Formula, Theory, Remark, Result
Sn (100)–TaN-terminated Ta2N (11−21) interface, r2SCAN+rVV10, -, separation work 2.36 J/m²; wetting angle 0 degrees; interfacial distance 2.32 angstrom
Na (110)–OsB2 (210) interface, r2SCAN+rVV10, -, separation work 1.86 J/m²; adhesion work (no more than twice the surface energy of the metal) 0.53 J/m²; wetting angle 0 degrees; interfacial distance 1.31 angstrom
Ni (001)–SrO-terminated SrTiO3 (001) interface, r2SCAN+rVV10, this method failed a lab check: a work of adhesion's change between two substrates, separation work 1.13 J/m²; adhesion work (no more than twice the surface energy of the metal) 1.13 J/m²; wetting angle 128 degrees
SrCN2 (01-12)/rhombohedral CuAlO2 (01-12), r2SCAN+rVV10, -, ideal work of separation (W_sep) 0.74 J/m²; shortest nearest-neighbor distance across the interface 1.99 angstrom; interfacial dipole energy -1.59 eV
Cmcm ScSi(111) on Fm-3m ThP(100), r2SCAN+rVV10, -, ideal work of separation (W_sep) 1.71 J/m²; shortest nearest-neighbor distance across the interface 2.65 angstrom; Φ(ScSi) − Φ(ThP) 1.26 eV
Fm-3m Al(100) on I-43d Bi4Ge3O12(100), r2SCAN+rVV10, this method failed a lab check: work of separation, ideal work of separation (W_sep) 1.85 J/m²
"Pt (100)/BiCuS2 (001), coincidence cell 2", r2SCAN+rVV10, this method failed a lab check: work of separation, ideal work of separation (W_sep) 2.14 J/m²
rhombohedral Al2O3 (0001)/MgI2 (0001), r2SCAN+rVV10, -, ideal work of separation (W_sep) 0.316 J/m²; shortest nearest-neighbor distance across the interface 2.91 angstrom; interfacial dipole energy 0.364 eV
NdHg (110)/Rh2P (110), r2SCAN+rVV10, -, ideal work of separation (W_sep) 3.26 J/m²; shortest nearest-neighbor distance across the interface 2.92 angstrom; Φ(NdHg) − Φ(Rh2P) -1.48 eV
NbO2 (100)/RbHoO2 (0001), r2SCAN+rVV10, -, ideal work of separation (W_sep) 0.381 J/m²; shortest nearest-neighbor distance across the interface 2.99 angstrom; interfacial dipole energy 2.34 eV
Pt (100)/Sc3InN (100), r2SCAN+rVV10, -, ideal work of separation (W_sep) 5.05 J/m²; shortest nearest-neighbor distance across the interface 2.15 angstrom; Φ(Pt) − Φ(Sc3InN) 2.44 eV
"Pt (111)/TbHg (100), coincidence cell 4", r2SCAN+rVV10, -, ideal work of separation (W_sep) 4.99 J/m²; shortest nearest-neighbor distance across the interface 2.60 angstrom; Φ(Pt) − Φ(TbHg) 2.44 eV